First-principles data

Within r2SCAN meta-GGA, YNi3Sn2 [P-62m] is found to have a colour CIELAB (L*) of 74, a colour CIELAB (a*) of 0.00, a colour CIELAB (b*) of 5 and a colour CIELAB (C*) of 5. Within r²SCAN+rVV10, CuTe2Se2 [C2/c] is found to have a colour CIELAB (L*) of 76, a colour CIELAB (a*) of 0.00, a colour CIELAB (b*) of -2 and a colour CIELAB (C*) of 2.